Calculated properties

At the r²SCAN level, SnAuPtPd [F4̄3m, no. 216] shows a ΔE_hull of 98 meV atom⁻¹, a cohesive energy of 4.41 eV atom⁻¹, a density of states at the Fermi level of 0.37 per eV per atom, a band value of the electronic specific heat coefficient of 3.48 mJ/(mol K²), a mass per unit volume of 15.11 g/cm3 and a heat of formation with spin-orbit effects included of -0.275 eV atom⁻¹. At the r2SCAN+U level, SnCrEu₂O₆ [Fm3̄m, no. 225] shows a ΔE_hull of 72 meV atom⁻¹, a density of states at the Fermi level of 0.91 per eV per atom, a band value of the electronic specific heat coefficient of 21.5 mJ/(mol K²), a mass per unit volume of 7.70 g/cm3 and a heat of formation with spin-orbit effects included of -2.674 eV atom⁻¹. According to r²SCAN, Mg8Au2Ga [C2/m] has a ΔE_hull of 30 meV atom⁻¹, a cohesive energy of 2.45 eV atom⁻¹, a density of states at the Fermi level of 0.30 per eV per atom, a band value of the electronic specific heat coefficient of 7.8 mJ/(mol K²), a mass per unit volume of 5.00 g/cm3 and a heat of formation with spin-orbit effects included of -0.340 eV atom⁻¹. According to r2SCAN, harmonic, at constant volume, Ni₂SbTe [P6̄m2, no. 187] has a CV(298 K) from r2SCAN harmonic phonons of 96.0 J/(mol K). According to PET-OMat, harmonic, on a structure that the potential relaxed and DFT didn't, Sn₃Sc₂Ba [C2/m, no. 12] has a MLIP ratio of the top to the bottom of the first phonon gap (1 if gapless) of 1.03, a zero-point energy from a machine-learned potential of 21.8 meV atom⁻¹ and a harmonic lattice entropy at 298 K from ML force field phonons of 258.0 J/(mol K). According to r²SCAN, PaLa₂Na₃S₆ [C2/m, no. 12] has a ΔE_hull of 39 meV atom⁻¹, a cohesive energy of 4.90 eV atom⁻¹, a density of states at the Fermi level of 0.50 per eV per atom, a band value of the electronic specific heat coefficient of 14.2 mJ/(mol K²), a mass per unit volume of 4.31 g/cm3 and a heat of formation with spin-orbit effects included of -1.965 eV atom⁻¹. At the r²SCAN level, MnTa₂Ti [P4/mmm, no. 123] shows a ΔE_hull of 66 meV atom⁻¹, a cohesive energy of 5.96 eV atom⁻¹, a density of states at the Fermi level of 0.89 per eV per atom, a band value of the electronic specific heat coefficient of 8.40 mJ/(mol K²), a mass per unit volume of 12.22 g/cm3 and a heat of formation with spin-orbit effects included of -0.016 eV atom⁻¹. According to r²SCAN, Ta₂MnTe₄ [C2/m, no. 12] has a ΔE_hull of 52 meV atom⁻¹, a cohesive energy of 4.45 eV atom⁻¹, a density of states at the Fermi level of 0.30 per eV per atom, a band value of the electronic specific heat coefficient of 4.97 mJ/(mol K²), a mass per unit volume of 8.85 g/cm3 and a heat of formation with spin-orbit effects included of -0.414 eV atom⁻¹. At the r²SCAN level, Ti4Sn2BN [P-3m1] shows a ΔE_hull of 70 meV atom⁻¹, a cohesive energy of 5.39 eV atom⁻¹, a density of states at the Fermi level of 0.44 per eV per atom, a band value of the electronic specific heat coefficient of 8.32 mJ/(mol K²), a mass per unit volume of 6.21 g/cm3 and a heat of formation with spin-orbit effects included of -0.860 eV atom⁻¹. Experimentally, AlTa3C2 (P63/mmc) has a density of 12.2 g/cm³ (theoretical density from lattice parameters). According to r²SCAN, AlTa₃C₂ MAX phase has a ΔE_hull of 0.0 meV atom⁻¹, a cohesive energy of 7.77 eV atom⁻¹, a density of states at the Fermi level of 0.07 per eV per atom, a band value of the electronic specific heat coefficient of 1.02 mJ/(mol K²), a mass per unit volume of 12.45 g/cm3 and a heat of formation with spin-orbit effects included of -0.651 eV atom⁻¹. According to PBEsol+DMFT, Fe₂Sc₃Mg [P4/mmm, no. 123] has an electronic specific heat coefficient of 22.428 mJ/(mol K²). At the r²SCAN level, GaZr₂P [Cmcm, no. 63] shows a ΔE_hull of 0.0 meV atom⁻¹, a cohesive energy of 5.54 eV atom⁻¹, a density of states at the Fermi level of 0.39 per eV per atom, a band value of the electronic specific heat coefficient of 3.68 mJ/(mol K²) and a mass per unit volume of 6.20 g/cm3. At the r²SCAN level, CrNi12Ga3 [P4/mmm] shows a ΔE_hull of 0.0 meV atom⁻¹, a cohesive energy of 4.45 eV atom⁻¹, a density of states at the Fermi level of 0.67 per eV per atom, a band value of the electronic specific heat coefficient of 25.1 mJ/(mol K²) and a mass per unit volume of 9.09 g/cm3. According to r²SCAN, Mg2AlSn [P21/m] has a ΔE_hull of 185 meV atom⁻¹, a cohesive energy of 2.58 eV atom⁻¹, a density of states at the Fermi level of 0.23 per eV per atom, a band value of the electronic specific heat coefficient of 2.16 mJ/(mol K²), a mass per unit volume of 3.47 g/cm3 and a heat of formation with spin-orbit effects included of -0.011 eV atom⁻¹. At the r²SCAN level, GaBa [Pnma, no. 62] shows a ΔE_hull of 33 meV atom⁻¹, a cohesive energy of 2.89 eV atom⁻¹, a density of states at the Fermi level of 0.42 per eV per atom, a band value of the electronic specific heat coefficient of 1.98 mJ/(mol K²) and a mass per unit volume of 4.90 g/cm3. At the PBEsol+DMFT at 600 K with a fixed double counting level, Hf3Co2Si3 [Cmcm] shows a magnetic-ion character at the poorer band edge in DMFT, set to 0 if gapless or if a wide band determines the gap of 0.00 % and an electronic heat capacity coefficient by DMFT of 22.4 mJ/(mol K²). At the r²SCAN level, ZrMg₂ [Cmcm, no. 63] shows a ΔE_hull of 71 meV atom⁻¹, a cohesive energy of 2.98 eV atom⁻¹, a density of states at the Fermi level of 0.66 per eV per atom, a band value of the electronic specific heat coefficient of 4.68 mJ/(mol K²) and a mass per unit volume of 3.43 g/cm3. At the r²SCAN level, GaFe₂ScC [Cmcm, no. 63] shows a ΔE_hull of 103 meV atom⁻¹, a cohesive energy of 5.01 eV atom⁻¹, a density of states at the Fermi level of 0.47 per eV per atom, a band value of the electronic specific heat coefficient of 5.60 mJ/(mol K²) and a mass per unit volume of 6.02 g/cm3. According to r²SCAN, Sr4InGe3 [Pmm2] has a ΔE_hull of 3 meV atom⁻¹, a cohesive energy of 3.34 eV atom⁻¹, a density of states at the Fermi level of 0.23 per eV per atom, a band value of the electronic specific heat coefficient of 4.32 mJ/(mol K²) and a mass per unit volume of 4.62 g/cm3. At the r²SCAN level, LaSr₁₄Ba [P4/mmm, no. 123] shows a ΔE_hull of 31 meV atom⁻¹, a cohesive energy of 1.92 eV atom⁻¹, a density of states at the Fermi level of 0.84 per eV per atom, a band value of the electronic specific heat coefficient of 31.8 mJ/(mol K²) and a mass per unit volume of 2.81 g/cm3. At the r2SCAN+U level, MnCoYBaO₅ [Cm, no. 8] shows a lattice vibrational entropy at 50 K of 16.2 J/(mol K), a lattice vibrational entropy at 100 K of 57.6 J/(mol K), a lattice vibrational entropy at 200 K of 144.9 J/(mol K), a lattice vibrational entropy at 298 K of 215.1 J/(mol K), a lattice vibrational entropy at 600 K of 358.2 J/(mol K) and a lattice vibrational entropy at 1000 K of 469.8 J/(mol K). According to r²SCAN, Al₂Pd₅Yb [I4/mmm, no. 139] has a ΔE_hull of 0.0 meV atom⁻¹, a cohesive energy of 4.61 eV atom⁻¹, a density of states at the Fermi level of 0.85 per eV per atom, a band value of the electronic specific heat coefficient of 16.08 mJ/(mol K²), a mass per unit volume of 10.09 g/cm3 and a heat of formation with spin-orbit effects included of -0.907 eV atom⁻¹. At the r2SCAN+rVV10 level, amorphous As23Te41Se36 (remark: a learned potential made the glass) shows a vibrational entropy at 300 K of 5.58 k_B per atom and a ZPE of 21.5 meV atom⁻¹. Measurements on PdS2 (orthorhombic, Pbca) find a density of 4.71 g/cm³. According to r2SCAN+rVV10, 1T-PdS₂ [P3̄m1, no. 164] has a ΔE_hull of 93 meV atom⁻¹, a cohesive energy of 3.78 eV atom⁻¹, a density of states at the Fermi level of 0.27 per eV per atom, a band value of the electronic specific heat coefficient of 1.89 mJ/(mol K²) and a mass per unit volume of 5.38 g/cm3.